r2SCAN+rVV10 predicts that intermetallic Ta3Mn (Cmmm) has a conventional cell volume of 128.6 Å³, a number of atoms in the cell of 8 and a volume per atom of 16.08 Å³.
SevenNet-0 (machine-learned potential) predicts that K3RbBeAs2 (R3m) has a conventional cell volume (hexagonal axes) of 767.1 Å³, a number of atoms in the cell of 21 and a volume per atom of 36.53 Å³.
DFT-LDA gives CS2 (P4_2/mnm) a conventional cell volume (6 atoms) of 137.2 Å³.
r2SCAN+D3(BJ) gives the yttrium indium chloride YInCl6 (C2) a conventional cell volume (Z = 2) of 449.0 Å³.
DFT (PBEsol) gives Pu2C3-type Y2C3 a conventional cell volume of 539.8 Å³ and a number of atoms in the cell of 40.
DFT (r2SCAN) predicts that the barium molybdenum oxide BaMo3O10 (P2_1/c) has a conventional cell volume of 776.7 Å³, a number of atoms in the cell of 56 and a volume per atom of 13.87 Å³.
DFT (PBEsol) predicts that intermetallic MgTi (R-3m) has a conventional cell volume (hexagonal axes, Z = 3) of 111.3 Å³.
DFT (PBEsol) gives the calcium palladium selenide Ca2PdSe (R-3m) a conventional cell volume (hexagonal axes) of 299.5 Å³ and a number of formula units Z of 3.
SevenNet-l3i5 (machine-learned potential) predicts that CdBe2ZnS4 (P3m1) has a conventional cell volume (8 atoms) of 147.3 Å³ and a volume per atom of 18.41 Å³.
PET-OMAD-S (machine-learned potential) gives HfSiC2 (Cm) a conventional cell volume (32 atoms) of 406.8 Å³ and a volume per atom of 12.71 Å³.
DFT (r2SCAN) predicts that Ba6S5Te (C2/m) has a conventional cell volume of 837.6 Å³, a number of atoms in the cell of 24 and a volume per atom of 34.90 Å³.
rSCAN predicts that Pt2Ge3 (P63/mmc) has a conventional cell volume of 178.0 Å³ and a number of atoms in the cell of 10.
DFT (r2SCAN) gives the potassium europium fluoride K2EuF6 (Immm) a conventional cell volume of 298.4 Å³, a number of atoms in the cell of 18 and a volume per atom of 16.58 Å³.
MACE-MPA-0+D3(BJ) (machine-learned potential) gives CdZnSSe (P3m1) a conventional cell volume of 95.19 Å³, a number of formula units Z of 1 and a volume per atom of 23.80 Å³.
PET-OMat-S+D3(BJ) (machine-learned potential) gives MoWS4 (Cm) a conventional cell volume of 210.8 Å³ and a number of formula units Z of 2.
DFT (r2SCAN) predicts that intermetallic Ti2Mn (I4/mmm) has a conventional cell volume of 88.38 Å³ and a number of atoms in the cell of 6.